compound, space group, functional, result
HfCoGe2, "P4/nmm, No. 129", DFT-PBEsol, volume of the conventional unit cell (Z = 2) 122.5 Å³; volume per atom 15.32 Å³
YScAlN3, P3m1, DFT-PBEsol, volume of the conventional unit cell (Z = 1) 67.43 Å³; volume per atom 11.24 Å³